Simulation summary

| Compound | Space group | System | Method | Result |
|---|---|---|---|---|
| Li2MnSnCl6 | R3 | - | r2SCAN+U shifted to the HSE06 gap | long-wavelength refractive index 1.92; high-frequency dielectric constant ε∞ 3.70; refractive index at 589 nm 1.98; Δn (long-wavelength limit) 0.012; double refraction for 589 nm light 0.011; Vd 21 |
| W2N3 (ditungsten trinitride) | P31 | - | hybrid DFT (HSE06) | theoretical Eg 0.00 eV |
| KAl2Br7(001) slab | P21/c | terminated by Al over Br | r2SCAN+rVV10 | offset of occupied surface levels above the VB edge 0.49 eV; scalar surface stress ½ Tr f (positive if tensile) 0.0 N/m |
| RbSnBi | P63mc | neutral vacancy on the Rb sublattice, simulation box of 24 atoms | hybrid DFT (HSE06) | theoretical energy separation between the highest filled and lowest empty states 0.000 eV |
| MgZrHg | P4/nmm | - | DFT (r2SCAN) | average volume per atom 21.5 Å³ per atom |
| Li4CuMn3(PO4)4 | Pm | - | r2SCAN+U | Curie temp. 41 K; TMF 84 K; Curie–Weiss temperature -52 K; magnon bandwidth 56 meV; magnon stiffness 65 meV Å²; exchange stiffness constant 0.35 pJ/m |
| KHgI3 (potassium triiodomercurate) | Pna21 | - | hybrid DFT (HSE06) | theoretical Eg (direct) 2.88 eV; theoretical electronic band gap Eg with SOC included 2.60 eV; theoretical direct gap Eg,dir with spin-orbit coupling included 2.60 eV |
| CsSnPO4 | Pnma | 119Sn Mössbauer spectrum | DFT (r2SCAN) | δ(Sn) relative to CaSnO3 or SnO2 3.08 mm/s; quadrupole splitting ΔEQ of Sn 1.99 mm/s; Vzz(Sn) -24.0 ×10²¹ V/m²; EFG asymmetry parameter η at the Sn site 0.04 |